First-principles data

r2SCAN meta-GGA run on 3C-GaP, N–Mg defect pair (NP–MgGa) finished: lowest obtained energy ΔE_min at 4.52 Å defect spacing and charge -1, measured from the closest-pair configuration = 0.83 eV
r2SCAN meta-GGA run on rutile GeO₂, Si–Sb defect pair (SiGe–SbGe) finished: lowest obtained energy ΔE_min at 4.41 Å defect spacing and charge +1, measured from the closest-pair configuration = 0.09 eV
r2SCAN meta-GGA run on zinc-blende GaSb [F4̄3m], Zn–Si defect pair (ZnGa–SiSb) finished: lowest obtained energy ΔE_min at 5.09 Å defect spacing and charge -2, measured from the closest-pair configuration = -0.22 eV
r2SCAN meta-GGA run on rutile SnO2 [P42/mnm], Al on Sn's site next to Nb on Sn's site finished: lowest obtained energy ΔE_min at 4.76 Å defect spacing and charge 0, measured from the closest-pair configuration = 0.21 eV